Pt2Al (space group Pnma) was studied in PET-OMat-S (machine-learned potential), where its unit cell volume equals 179.1 Å³ and its number of formula units Z equals 4.

Within r²SCAN, Sr2GaTaO6 (space group I4/m) is found to have a cell volume of 245.2 Å³ and a number of atoms in the cell of 20.

WHfTi2O8 (space group P2) was studied in MACE-MPA-0 (machine-learned potential), where its volume of the unit cell (12 atoms) equals 154.7 Å³ and its volume per atom equals 12.89 Å³.

Cs2La4Y2Ge5Se7 (space group P1) was studied in PBEsol, where its unit-cell volume (20 atoms) equals 610.4 Å³ and its volume per atom equals 30.52 Å³.

Within PET-OMat-S (machine-learned potential), MgCoO2 (space group Cm) is found to have a unit cell volume of 98.00 Å³, a number of atoms in the cell of 8 and a volume per atom of 12.25 Å³.

C10Cl8 (space group P21/c) was studied in PET-MAD-S 1.6+D3(BJ) (machine-learned potential), where its conventional cell volume (36 atoms) equals 657.8 Å³ and its volume per atom equals 18.27 Å³.

La2Bi (space group I4/mmm) was studied in r²SCAN, where its unit cell volume equals 414.1 Å³, its number of formula units Z equals 4 and its volume per atom equals 34.51 Å³.

Within PBEsol, Ba4PBiO (space group I4mm) is found to have a unit cell volume (Z = 2) of 472.7 Å³.

Within PBE, BaPtO2 (space group R-3m) is found to have a volume of the unit cell (hexagonal axes) of 287.3 Å³, a number of formula units Z of 3 and a volume per atom of 23.94 Å³.

SrBrCl (space group Cmmm) was studied in rev-vdW-DF2, where its cell volume (12 atoms) equals 433.8 Å³.

Cs3Na3Bi2 (space group P3m1) was studied in MACE-MPA-0 (machine-learned potential), where its unit cell volume equals 386.9 Å³ and its number of atoms in the cell equals 8.

Hg2Cd5S6Te (space group R3m) was studied in PBEsol, where its unit cell volume (hexagonal axes) equals 1102 Å³ and its number of formula units Z equals 3.

Within PBEsol, full-Heusler MnCo2Al is found to have a unit-cell volume (Z = 4) of 177.9 Å³.

Na3Si3N5 (space group P2_1) was studied in HSE06, where its unit-cell volume (Z = 4) equals 497.2 Å³ and its volume per atom equals 11.30 Å³.

Ca2InTaO6 (space group I4/m) was studied in r²SCAN, where its unit cell volume equals 254.0 Å³ and its number of formula units Z equals 2.

Ta2W3Mo4 (space group P-3m1) was studied in PBEsol, where its unit cell volume (9 atoms) equals 142.8 Å³.